formula; symmetry; system; functional; smallest direct quasiparticle gap from G0W0 on top of HSE06 [eV]; G0W0 offset of the lowest direct gap above the band gap (HSE06 starting point) [eV]
cubic Be1 Po1; F4̄3m, No. 216; start: HSE06; G0W0@HSE06; 3.37; 0.80